DFT results

With HSE06, we obtain for Co1 Ni1 O4 (P2/m) (remark: other calculations of this phase find no net moment) a total spin moment of 1.00 μB/formula unit.
Calculations on MnS2O6F2 (P-3) with rVV10 (remark: other calculations of this phase find no net moment) yield a magnetic moment of 5.00 μB/formula unit.
With vdW-DF3-opt2, we obtain for D03 Fe3Si a magnetic moment per formula unit of 4.89 μB.
Calculations on (NH4)2SiF6 (Fm-3m) with rev-vdW-DF2 yield a magnetic moment per formula unit of 0.00 μB.
With optB86b-vdW, we obtain for InO(OH) (Pmn21) a net magnetic moment of 0.00 μB per formula unit.
With r²SCAN, we obtain for As1 Li2 Pd1 (F-43m) a magnetic moment per formula unit of 0.00 μB.
Calculations on S1 Tl1 Zr3 (Cmcm) with r2SCAN+rVV10 yield a total magnetization per formula unit of 0.00 μ_B.
Calculations on Fe1 Mn2 Si1 (P4/mmm) with PBEsol+SOC (remark: another spin order may be lower) yield a net moment per formula unit of 5.56 μB.
Calculations on Cu1 O6 Pt1 Sr3 (C2/c) with r²SCAN yield a net moment of 0.00 μB/formula unit.
With PBE, we obtain for TaW (Pm-3m) a magnetic moment of 0.00 μB per formula unit.
Calculations on Ba6 Ni5 O15 (R32) with r2SCAN+U (remark: the magnetic order is undecided) yield a magnetic moment of 2.00 μB per formula unit.
With LDA, we obtain for Mn3Ga2Al (P2/m) (remark: another spin order may be lower) a total magnetic moment per formula unit of 7.13 μB.
With r²SCAN, we obtain for ScSnSbO6 (P42nm) a total magnetic moment of 0.00 μB/formula unit.
Calculations on Ag4 Au5 Mn1 (P2/m) with BEEF-vdW (remark: not the ground state) yield a total magnetic moment of 4.24 μB/formula unit.
With PBEsol, we obtain for Ca1 Co1 Mo1 O6 Sr1 (I-4) (remark: another spin order may be lower) a magnetic moment of 3.0 μB per formula unit.
With HSE06, we obtain for DyZnAsO (R-3m) (remark: 4f moments left out) a magnetic moment of 0.00 μB/formula unit.